Computed values

r²SCAN run on Zr2As3Se (P4/nmm) finished: unit-cell volume = 234.7 Å³, number of atoms in the cell = 12, volume per atom = 19.56 Å³
MS2 run on Hg2SeTe (R3m) finished: unit-cell volume (hexagonal axes, 12 atoms) = 382.1 Å³, volume per atom = 31.84 Å³